We ran r²SCAN on MoCr4Zn (space group F-43m) and found that its volume of the conventional unit cell is 301.5 Å³ and its number of atoms in the cell is 24. We ran GGA-PBEsol on Au2Si (space group Fm-3m) and found that its conventional cell volume (12 atoms) is 210.6 Å³. We ran GGA-PBEsol on La3Pd4Cu4 (space group Immm) and found that its unit cell volume is 414.2 Å³, its number of atoms in the cell is 22 and its volume per atom is 18.83 Å³. When hexagonal tantalum diboride is calculated with r2SCAN+rVV10, the volume of the unit cell (3 atoms) is 27.22 Å³ and the volume per atom is 9.073 Å³. We ran MACE-MPA-0 (machine-learned potential) on NbMoSi4C6 (space group P3m1) and found that its conventional cell volume (Z = 1) is 139.3 Å³. We ran HSE on Ba3Ag2P4 (space group C2/m) and found that its volume of the unit cell (Z = 2) is 454.2 Å³ and its volume per atom is 25.23 Å³. When olivine lithium nickel phosphate is calculated with GGA-PBEsol (remark: not the ground state), the cell volume (Z = 4) is 270.4 Å³. We ran GGA-PBE on pyrite-type tin dioxide and found that its unit-cell volume (12 atoms) is 141.5 Å³. We ran MS-PBEl on ScRh3B2 (space group P6/mmm) and found that its cell volume V (6 atoms) is 75.43 Å³. When K2Zr2Sn2O7 (space group P-3) is calculated with r²SCAN, the unit cell volume (Z = 1) is 268.4 Å³. When Sr4Ca2Pb2Mg3NiW4O24 (space group P-1) is calculated with r²SCAN, the unit cell volume (40 atoms) is 489.6 Å³. When V6O11F (space group C2) is calculated with r2SCAN+U, the unit cell volume (Z = 2) is 360.0 Å³ and the volume per atom is 10.00 Å³. We ran r2SCAN+U+rVV10 on Co2HfSnO6 (space group Ibca) and found that its unit cell volume (80 atoms) is 926.4 Å³. We ran GGA-PBEsol on Mg6LuSc (space group P-6m2) and found that its conventional cell volume (8 atoms) is 183.6 Å³ and its volume per atom is 22.95 Å³. When MgBeSn2As4 (space group I-4) is calculated with MACE-MPA-0 (machine-learned potential), the unit-cell volume (Z = 2) is 407.0 Å³. We ran r2SCAN+rVV10 on AgCd2AlTe4 (space group I-42m) and found that its cell volume V is 517.9 Å³ and its number of formula units Z is 2.